Simulation summary

## BiGaO₂ in P6₃/mmc, No. 194
r2SCAN meta-GGA results
net moment: 0.00 μB per formula unit

## cubic vanadium mononitride
DFT (PBEsol) results
total spin moment: 0.00 μB/formula unit

## AgMn3Cr8S16 in R3m
r2SCAN meta-GGA results
magnetic moment per formula unit: 38.00 μB

## Hf₃Ir₅Cu in P6̄2m, No. 189
r2SCAN meta-GGA results
total magnetic moment: 0.00 μB per formula unit